Sc4C3 in I-43d, valence-band holes | HSE06 with spin–orbit coupling | Seebeck coefficient at 300 K (doping 1e+18 per cm³): 410 μV/K | Seebeck coefficient at 300 K (doping 1e+19 per cm³): 219 μV/K | Seebeck coefficient at 300 K (doping 1e+20 per cm³): 72 μV/K
NiAs-type MgTe, valence-band holes | r2SCAN with spin–orbit coupling (remark: The undoped crystal's own electrons and holes change the coefficient by 10 μV/K or more up to 10¹⁸ per cm³ at 900 K, and the second set's often at heavier doping and lower temperature too. Those values hang on the gap, and on giving electrons and holes the same relaxation time. r2SCAN usually makes a gap too narrow. HSE06 gives these bands a gap of 1.24 eV) | Seebeck coefficient at 300 K (doping 1e+18 per cm³): 480 μV/K | Seebeck coefficient at 300 K (doping 1e+19 per cm³): 287 μV/K | Seebeck coefficient at 300 K (doping 1e+20 per cm³): 128 μV/K | Seebeck coefficient at 300 K (doping 1e+21 per cm³): 41 μV/K
SrYScTe4 in P2/m, valence-band holes | r2SCAN with spin–orbit coupling (remark: The undoped crystal's own electrons and holes change the coefficient by 10 μV/K or more up to 10¹⁸ per cm³ at 600 K and up to 10¹⁹ at 900 K, and the second set's often at heavier doping and lower temperature too. Those values hang on the gap, and on giving electrons and holes the same relaxation time. r2SCAN usually makes a gap too narrow. HSE06 gives these bands a gap of 0.73 eV) | Seebeck coefficient at 300 K (doping 1e+18 per cm³): 355 μV/K | Seebeck coefficient at 300 K (doping 1e+19 per cm³): 173 μV/K | Seebeck coefficient at 300 K (doping 1e+20 per cm³): 61 μV/K | Seebeck coefficient at 300 K (doping 1e+21 per cm³): 21 μV/K
wurtzite-derived MgGeN2, valence-band holes | HSE06 with spin–orbit coupling | Seebeck coefficient at 300 K (doping 1e+18 per cm³): 535 μV/K | Seebeck coefficient at 300 K (doping 1e+19 per cm³): 340 μV/K | Seebeck coefficient at 300 K (doping 1e+20 per cm³): 165 μV/K | Seebeck coefficient at 300 K (doping 1e+21 per cm³): 73 μV/K
ZnGaAlTe2Se2 in P1, mobile electrons | r2SCAN with spin–orbit coupling | Seebeck coefficient at 300 K (doping 1e+18 per cm³): -404 μV/K | Seebeck coefficient at 300 K (doping 1e+19 per cm³): -214 μV/K | Seebeck coefficient at 300 K (doping 1e+20 per cm³): -89 μV/K | Seebeck coefficient at 300 K (doping 1e+21 per cm³): -39 μV/K